Formula & Symmetry & Method & Remark & net magnetic moment [μB per formula unit] \\
\hline
HgMg$_3$Te$_4$ & I$\bar{4}$2m, tetragonal & r²SCAN & - & 0.00 \\
Ni$_4$Co$_8$Hf$_3$ & Fm$\bar{3}$m, cubic & r²SCAN & - & 11.71 \\
BeSiP$_2$ & P$\bar{4}$m2, tetragonal & r²SCAN & - & 0.00 \\
Cu$_2$BaAs$_2$ & P$\bar{3}$m1, trigonal & GGA-PBEsol & - & 0.00 \\
Bi31MoAs16S32 & Pm & r2SCAN+rVV10 & - & 0.00 \\
MgBaSe$_2$ & R$\bar{3}$m, rhombohedral & r2SCAN+rVV10 & - & 0.00 \\
Ti$_6$CuN$_4$ & R$\bar{3}$m, rhombohedral & r²SCAN & the magnetic order is undecided & 0.54 \\
Th$_2$Y$_5$Ce$_2$NaN$_{10}$ & P3m1, trigonal & r²SCAN & the magnetic order is undecided & 0.79 \\
PtCoMnNb & Pmmm, orthorhombic & GAM & - & 2.83 \\
Al$_3$Y$_4$Sr$_4$Ba$_4$SiO$_{17}$N$_2$F & Cm, monoclinic & r²SCAN & - & 0.00 \\
NbO$_2$ (niobium dioxide) & P2$_1$/c, monoclinic & r2SCAN+rVV10 & - & 0.00 \\
Rh$_3$ScC & Pm$\bar{3}$m, cubic & r²SCAN & - & 0.00 \\
La$_2$CsH$_2$S$_2$ & R$\bar{3}$m, rhombohedral & r²SCAN & - & 0.00 \\
CrNiAs & P-62m & AM05 & - & 2.94 \\
La3V2N6 & I4/mmm & r²SCAN & - & 0.00 \\
TiAl (titanium aluminide) & P$\bar{6}$m2, hexagonal & GGA-PBE & doubtful & 0.34 \\
SnPb$_7$Cs$_8$O$_{12}$ & P2$_1$/m, monoclinic & HSE & - & 0.00 \\
Ag16PtUTa14O48 & R-3 & r2SCANh & - & 0.00 \\
Hg-1223 (Hg-1223) & - & r²SCAN & - & 0.00 \\
Al$_8$Mn$_2$Li & Cm, monoclinic & r²SCAN & - & 0.00 \\
AgCuGeS3 & Cc & r2SCAN+rVV10 & - & 0.00 \\
Cr$_3$Te$_2$S$_2$ & C2/m, monoclinic & r²SCAN & - & 10.00 \\
FeK$_2$O$_3$ & Pbcn, orthorhombic & r2SCAN+U & - & 0.00 \\
Rb2HgF8 & C2/m & r²SCAN & - & 0.00 \\